| Compound | Space group | Method | Result |
|---|---|---|---|
| BaMnCl5 | Cc | r²SCAN+U+rVV10 | unit cell volume (28 atoms) 694.1 Å³ |
| Pt₂TiO₆ | P3̄1m | r²SCAN+U | unit cell volume 95.04 Å³; number of atoms in the cell 9 |
| ordered W₀.₅Mo₀.₅VO₅ | P4̄ | PBEsol | unit cell volume 187.6 Å³; number of atoms in the cell 14 |
| SrPdP | P6̄m2 | PBEsol | unit cell volume (Z = 1) 64.38 Å³; volume per atom 21.46 Å³ |
| alpha-Mg₃Bi₂ | - | LDA | unit cell volume 133.4 Å³; number of atoms in the cell 5 |
| CsFeSe₂ | C2/c | HSE06 | unit cell volume 551.7 Å³; number of atoms in the cell 16 |
| CuNiSb₂ | P3̄m1 | vdW-DF3-opt2 | unit cell volume 73.38 Å³; number of atoms in the cell 4 |
| LaLuF6 | P2/m | PBEsol | unit cell volume 124.6 Å³; number of formula units Z 1 |
| ordered Cd₀.₅Hg₀.₅Se | P4̄m2 | LDA | unit cell volume (4 atoms) 111.2 Å³; volume per atom 27.79 Å³ |
| KNaZnSe₂ | C2/c | r2SCAN | unit cell volume 556.1 Å³; number of formula units Z 4; volume per atom 27.80 Å³ |
| Ta2MoCN2 | Pm | PET-MAD-S 1.6 (machine-learned potential) | unit cell volume 68.21 Å³; number of formula units Z 1 |
| ZrHfSiO6 | P2 | CHGNet 0.3.0+D3(BJ) (machine-learned potential) | unit cell volume (Z = 1) 186.9 Å³ |